Computed values

r2SCAN+rVV10 gives Ge2SiSe6 in No. 15 an energy above the hull (EAH) of 51 meV per atom, an atomisation energy per atom of 3.56 eV per atom and a density of 4.48 g/cm³.
r2SCAN+rVV10 gives tin monoxide in No. 64 an energy above the hull (EAH) of 191 meV per atom, an atomisation energy per atom of 4.43 eV per atom, a density of 6.33 g/cm³ and a formation enthalpy with spin-orbit coupling of -1.262 eV per atom. Experimentally, SnO (P4/nmm) has a cohesive energy of 837.1 kJ/mol (enthalpy of atomisation at 298.15 K). Experimentally, SnO (romarchite, P4/nmm) has a formation enthalpy of -285.8 kJ/mol. Experimentally, SnO (tetragonal, P4/nmm) has a density of 6.446 g/cm³ (273 K).
r2SCAN+rVV10 predicts that Fr5USe5 (francium uranium selenide) in No. 12 has an energy above the hull (EAH) of 37 meV per atom, a density of 6.37 g/cm³ and a formation enthalpy with spin-orbit coupling of -1.320 eV per atom.
r2SCAN+U gives Mn5SnO8 (manganese tin oxide) in No. 5 an energy above the hull (EAH) of 81 meV per atom, a density of 5.22 g/cm³ and a formation enthalpy with spin-orbit coupling of -1.943 eV per atom.
r2SCAN+rVV10 gives C2H8NO3P in P212121 an energy above the hull (EAH) of 70 meV per atom, an atomisation energy per atom of 4.22 eV per atom and a density of 1.64 g/cm³.
r2SCAN meta-GGA gives BaFr2P2O6 in No. 166 an energy above the hull (EAH) of 9 meV per atom, a density of 5.72 g/cm³ and a formation enthalpy with spin-orbit coupling of -2.575 eV per atom.
r2SCAN meta-GGA predicts that Ba2SrF6 (barium strontium fluoride) in No. 71 has an energy above the hull (EAH) of 12 meV per atom, an atomisation energy per atom of 5.43 eV per atom and a density of 4.74 g/cm³.
r2SCAN meta-GGA gives CrRaTeO6 in No. 5 an energy above the hull (EAH) of 46 meV per atom, an atomisation energy per atom of 4.72 eV per atom, a density of 6.05 g/cm³ and a formation enthalpy with spin-orbit coupling of -2.013 eV per atom.
r2SCAN meta-GGA gives ordered Ge0.4375Si0.5625 in No. 1 an energy above the hull (EAH) of 8 meV per atom, an atomisation energy per atom of 4.32 eV per atom and a density of 3.73 g/cm³.
r2SCAN+U gives rutile NiF2 in P42/mnm an energy above the hull (EAH) of 0.0 meV per atom and a density of 4.81 g/cm³. In experiments on it, the density is 4.72 g/cm³ (pycnometry in benzene).
r2SCAN meta-GGA predicts that Na3WH8 (sodium tungsten hydride) in No. 121 has an energy above the hull (EAH) of 6 meV per atom, an atomisation energy per atom of 2.71 eV per atom, a density of 3.48 g/cm³ and a formation enthalpy with spin-orbit coupling of -0.219 eV per atom.
r2SCAN+rVV10 gives C15H9N3O2 in No. 2 an energy above the hull (EAH) of 196 meV per atom, an atomisation energy per atom of 5.54 eV per atom and a density of 1.59 g/cm³.
r2SCAN+rVV10 predicts that C11H14ClNO in No. 2 has an energy above the hull (EAH) of 166 meV per atom, an atomisation energy per atom of 4.71 eV per atom and a density of 1.41 g/cm³.
r2SCAN meta-GGA gives Cs2BaCu2H6 (cesium barium copper hydride) in No. 12 an energy above the hull (EAH) of 101 meV per atom, an atomisation energy per atom of 2.51 eV per atom and a density of 3.88 g/cm³.
r2SCAN meta-GGA gives NiSeS in No. 198 an energy above the hull (EAH) of 18 meV per atom, an atomisation energy per atom of 3.74 eV per atom and a density of 5.59 g/cm³.
r2SCAN meta-GGA predicts that Sr8PtP2 (strontium platinum phosphide) in No. 12 has an energy above the hull (EAH) of 91 meV per atom, an atomisation energy per atom of 3.14 eV per atom, a density of 3.61 g/cm³ and a formation enthalpy with spin-orbit coupling of -0.694 eV per atom.
r2SCAN meta-GGA gives vanadium dioxyfluoride in No. 9 an energy above the hull (EAH) of 33 meV per atom, an atomisation energy per atom of 5.42 eV per atom and a density of 3.47 g/cm³.
r2SCAN+rVV10 predicts that AgLiPo in No. 216 has an energy above the hull (EAH) of 69 meV per atom, an atomisation energy per atom of 2.84 eV per atom, a density of 6.99 g/cm³ and a formation enthalpy with spin-orbit coupling of -0.354 eV per atom.
r2SCAN+rVV10 gives K2HgIn2I6 in P-1 an energy above the hull (EAH) of 48 meV per atom, an atomisation energy per atom of 2.42 eV per atom, a density of 4.26 g/cm³ and a formation enthalpy with spin-orbit coupling of -0.898 eV per atom.
r2SCAN+U+rVV10 gives Co2MnO6 in P-1 an energy above the hull (EAH) of 164 meV per atom and a density of 4.92 g/cm³.
r2SCAN meta-GGA predicts that Cs2PbO3 in Cmcm has an energy above the hull (EAH) of 0.0 meV per atom, an atomisation energy per atom of 3.47 eV per atom, a density of 6.37 g/cm³ and a formation enthalpy with spin-orbit coupling of -1.320 eV per atom.
r2SCAN meta-GGA predicts that Rb3AlH6 in Fm-3m has an energy above the hull (EAH) of 10 meV per atom, an atomisation energy per atom of 2.27 eV per atom and a density of 2.82 g/cm³.
r2SCAN+rVV10 gives C16H15 in No. 2 an energy above the hull (EAH) of 110 meV per atom, an atomisation energy per atom of 5.15 eV per atom and a density of 1.29 g/cm³.
r2SCAN+U gives Rb2CoMnCl6 (rubidium cobalt manganese chloride) in No. 166 an energy above the hull (EAH) of 8 meV per atom and a density of 3.32 g/cm³.